BaGaAlO4 (C2) by DFT-r2SCAN -> bulk modulus 78 GPa
rhombohedral Bi1 Br1 Ca2 (R-3m), under uniaxial strain of +1% in the [0001] direction by DFT (LDA) -> energy relative to the unstrained cell 0.286 meV/atom, uniaxial stress, positive in tension 0.306 GPa
orthorhombic C2 Se1 Ti4 (Cmcm) by DFT-r2SCAN -> interband ε2 (0.5 eV) 54, interband ε2 (0.75 eV) 50, interband ε2 (1 eV) 37, interband ε2 (1.25 eV) 26, interband ε2 (1.5 eV) 20, interband ε2 (2 eV) 17
Ga5BN6 (P3m1) by AM05 -> hole mass (harmonic mean over directions) 0.513 m_e
orthorhombic Ag1 S2 Sb1 (Fdd2) by DFT-r2SCAN -> distance to the next valence band 0.10 eV
hexagonal Al1 Co1 S7 Y3 (P63) by r²SCAN shifted to the HSE06 gap -> electronic permittivity 6.19
monoclinic Au2 Cl1 Cs6 F3 (C2/m) by r²SCAN+rVV10 -> mean Bader charge (Cs) 0.83 e, mean Bader charge (Au) -0.74 e, mean Bader charge (Cl) -0.85 e, mean Bader charge (F) -0.89 e
monoclinic Sb1 Sc3 Te2 (C2/c) by r²SCAN+rVV10 -> elastic constant (C44) 55.8 GPa, elastic constant (C55) 55.1 GPa, elastic constant (C66) 40.3 GPa, elastic constant (C15) -20.5 GPa, elastic constant (C25) 22.1 GPa, elastic constant (C35) 1.0 GPa
orthorhombic Bi2 Pd5 Sr1 (Immm) by DFT-r2SCAN -> absorption of a small sphere in water (400 to 700 nm) 24 μm²/μm³, absorption of a small sphere in water (700 to 1350 nm) 6.1 μm²/μm³
Bi3Sb (R3m) by r²SCAN+rVV10 -> bulk modulus 36 GPa
Bi2Se3(0001)/Te(10-10) by r²SCAN+rVV10 -> work of separation 0.230 J/m², shortest distance across 3.36 Å
hexagonal In5 Ni1 Sc3 (P-62m) by DFT-r2SCAN -> absorption of a small sphere in water (400 to 700 nm) 12 μm²/μm³, absorption of a small sphere in water (700 to 1350 nm) 4.9 μm²/μm³
tetragonal Cu3 Er1 O8 Pb2 Sr2 (P4/mmm) by DFT-r2SCAN (remark: 4f levels left out) -> energy above hull 17 meV/atom, density 7.88 g/cm³, net moment without 4f moments 0.00 μB per formula unit, formation energy with spin-orbit coupling -1.908 eV/atom
cubic Ca1 In3 Pt2 (Pn-3m) by DFT-r2SCAN -> shear modulus 18.3 GPa, Young's modulus 51.1 GPa, Poisson ratio 0.40, density 9.24 g/cm³, hydrostatic bulk modulus 83.9 GPa, universal anisotropy index 0.98
amorphous Si94Ca6 oxide by r²SCAN+rVV10 (remark: a learned potential made the glass) -> density 2.35 g/cm³
ZrTaSe4 (C2/m) by r²SCAN+rVV10 -> mean Bader charge (Zr) 1.93 e, mean Bader charge (Ta) 1.80 e, mean Bader charge (Se) -0.93 e
tetragonal Cl4 I2 Pd1 Rb2 (I4/mmm) by r²SCAN+rVV10 -> mean Bader charge (Rb) 0.88 e, mean Bader charge (Pd) 0.68 e, mean Bader charge (I) -0.10 e, mean Bader charge (Cl) -0.56 e
tetragonal Mn3 Zn1 (P4/mmm) by DFT-r2SCAN -> nearest neighbours (Mn–Mn) 2.66 Å, nearest neighbours (Mn–Zn) 2.66 Å
trigonal Hf1 N2 Zn1 (P3m1) by SevenNet-0 (machine-learned potential) -> lowest optical phonon at the zone centre (negative if imaginary) 81.33 cm⁻¹
rhombohedral ordered Cs0.5Na0.5VCl4 (R-3) by r²SCAN+U+rVV10 shifted to the HSE06 gap -> refractive index at 589 nm (across c) 1.76, refractive index at 589 nm (along c) 1.75
triclinic F6 Hg3 Mo1 Se2 (P-1) by r²SCAN+U -> energy above hull 0.0 meV/atom, density 7.11 g/cm³, formation energy with spin-orbit coupling -1.728 eV/atom
AgF2H (R-3m) by DFT-HSE06 -> computed smallest direct gap 3.553 eV
triclinic Ba1 F6 Ru1 (P-1) by DFT-r2SCAN -> mean Bader charge (Ba) 1.79 e, mean Bader charge (Ru) 2.21 e, mean Bader charge (F) -0.67 e
Ba2Mn2Bi2O (P63/mmc) by r²SCAN+rVV10 -> distance to the next valence band of its spin 0.00 eV
rhombohedral Ge3 Nd4 S12 (R3c) by DFT-r2SCAN -> shear modulus 15.0 GPa, Young's modulus 41.3 GPa, Poisson ratio 0.38, density 4.49 g/cm³, hydrostatic bulk modulus 55.8 GPa, universal anisotropy index 2.8 [measured: density = 4.59 g/cm³ (hexagonal, X-ray density)]
orthorhombic Cs3 O4 Ta1 (Pnma) by DFT-r2SCAN -> computed band gap 4.34 eV
monoclinic Cr3 Mn3 O8 (C2/m), vanadium on the chromium site (site 1 of 2), substitution level 1/6 by DFT-r2SCAN (remark: not the ground state) -> lattice constant a 10.43 Å, lattice constant b 5.961 Å, lattice constant c 5.914 Å, mean distance from the doped site to its 6 nearest neighbours 2.031 Å, change in volume per atom 0.283 %
hexagonal Ag1 C1 N1 (P6mm) by r²SCAN+D3(BJ) (remark: doubtful: it relaxed to a cell whose proportions differ from the given one's by over 8%) -> lowest optical phonon at the zone centre (negative if imaginary) 153.7 cm⁻¹
ScTi2N2 (R-3m), neutral N vacancy, N-rich by DFT-r2SCAN -> formation energy 4.57 eV
cubic HfO2(111)/AlGaN2(010) [wurtzite (10-10)] by r²SCAN+rVV10 with HSE06 band edges -> valence offset (film less substrate) -1.21 eV, conduction offset (film less substrate) -0.171 eV
tetragonal Ag1 Au6 Ga1 (P4/mmm) by DFT-r2SCAN -> states at the Fermi level per eV per atom of its element (Ag 4d) 0.036, states at the Fermi level per eV per atom of its element (Au 5d) 0.12, states at the Fermi level per eV per atom of its element (Ga 4s) 0.17, states at the Fermi level per eV per atom of its element (Ga 4p) 0.49
Sc5ZrNi4 (P4/mmm) by DFT-r2SCAN -> bulk modulus 101 GPa